First-principles data

formula	space group	system	theory	mean outward shift of the defect site's first shell of neighbours [Å]	largest shift of a host atom [Å]
IrMg3Zn8	P3m1	neutral antisite zinc on the magnesium sublattice (Zn_Mg) (next to 1 Ir, 3 Mg and 12 Zn), cell size N_atoms = 36	r2SCAN	-0.010	0.061
CoNb3	Pm-3n	neutral antisite niobium on the cobalt sublattice (Nb_Co), cell size N_atoms = 32	r2SCAN	0.045	0.045
Al12MoTiW2	Pmm2	neutral tungsten vacancy (V_W) (site 2 of 2), cell size N_atoms = 32	r2SCAN	-0.026	0.150
Hf2IrO8W	Cmm2	neutral hafnium vacancy (V_Hf) (site 2 of 2), cell size N_atoms = 24	r2SCAN	0.123	0.194